Calculated properties

At the DFT (r2SCAN) level, the (100) surface of Nb8Ru in I4/mmm (ending in 3 Nb over Nb2Ru) shows a mean in-plane tensile surface stress of 2.3 N/m.